Simulation summary

| crystal | space group | theory | remark | result |
|---|---|---|---|---|
| wurtzite LaN | P63mc | MACE-MPA-0 (machine-learned potential) | doubtful: it relaxed to a cell whose proportions differ from the given one's by over 8% | unit cell volume (Z = 2) 86.88 Å³ |
| sodium germanate (Na2GeO3) | Cmc2_1 | PET-OMat-S (machine-learned potential) | - | unit cell volume (24 atoms) 346.1 Å³ |
| PdPt3Sn4S4 | P1 | r2SCAN+rVV10 | - | unit cell volume 231.4 Å³; number of atoms in the cell 12 |
| MgTa6Se3 | I4/mmm | r2SCAN+rVV10 | - | unit cell volume (20 atoms) 386.2 Å³; volume per atom 19.31 Å³ |
| Ru2Co5 | R-3m | DFT (PBEsol) | - | unit cell volume (hexagonal axes) 240.6 Å³; number of atoms in the cell 21 |
| AgPdCuSn | I-4m2 | r2SCAN+SOC | - | unit cell volume (Z = 2) 129.4 Å³ |
| Sr3V2O8 | R-3m | OFR2 | - | unit cell volume (hexagonal axes, Z = 3) 540.9 Å³ |
| Al2NP | R3m | PET-OMat-S (machine-learned potential) | - | unit cell volume (hexagonal axes) 182.6 Å³; number of formula units Z 3 |
| CdHgSe2 | P3m1 | DFT (PBEsol) | - | unit cell volume 457.8 Å³; number of formula units Z 4 |
| VNbCSi | R3m | DFT (PBEsol) | - | unit cell volume (hexagonal axes, Z = 3) 151.5 Å³ |
| CaIr2SiGe | I4mm | DFT (PBEsol) | - | unit cell volume (10 atoms) 170.2 Å³; volume per atom 17.02 Å³ |
| chromium(III) oxychloride (CrOCl) | Pmmn | rVV10 | - | unit cell volume (Z = 2) 96.21 Å³ |